First-principles data

ScSr3P3 in P2_1/c, no. 14, Sr_i defect / r2SCAN+rVV10 with HSE06 band edges (remark: further charges may be stable) / ε(2+/+) − Ev 1.73 eV / Ec − ε(2+/+) 0.62 eV
Mg2SrCs2S4 in C2/m, no. 12, biaxially strained by -0.8% in the (001) plane / DFT (PBEsol) (remark: without LO-TO splitting) / maximum zone-center phonon frequency (no LO-TO splitting) 389 cm⁻¹